Np₆PuO₁₂ [No. 2] / r²SCAN+U / E_f: -3.53 eV per atom
LaCu₂Ge₂ [No. 139], (Cu_Ge + Ge_Cu) defect complex, charge: 0 / r²SCAN / defect formation energy E_form of a closely spaced antisite pair: 1.40 eV
Ba₅Bi₂O₂ [No. 123] / HSE06 / theoretical E_g (direct): 0.71 eV / theoretical E_g^SOC: 0.15 eV
diamond(111) contacted by YPt₃ / r²SCAN with HSE06 band edges (remark: this method failed its lab check) / barrier height Φ_Bn: 4.16 eV / barrier height Φ_Bp: 1.14 eV